HSE06 gives AuPd5V2 (space group I4/mmm) (remark: not the ground state) a magnetic moment of 0.48 μ_B/atom.

r2SCAN predicts that CrRu3 (space group Imm2) has a paramagnetic Curie temperature θ_p of 660 K.